{"compound": "Sn2InFe3", "space_group": "P6/mmm", "method": "WC", "remark": "not the ground state", "unit cell volume (6 atoms) [Å³]": 103.6}
{"compound": "YLuRbCsO4", "space_group": "Pmm2", "method": "DFT-r2SCAN", "unit cell volume (Z = 2) [Å³]": 277.4}
{"compound": "HfZr2S2Te3Se", "space_group": "Cm", "method": "r2SCAN+D3(BJ)", "volume of the unit cell [Å³]": 505.7, "number of formula units Z": 2, "volume per atom [Å³]": 28.10}
{"compound": "monoclinic neodymium dititanate", "space_group": "P2_1", "method": "DFT-r2SCAN", "cell volume V (Z = 4) [Å³]": 545.6}